DFT results

[DFT-r2SCAN] MoPtGa (Cmmm): formation energy = -0.23 eV/atom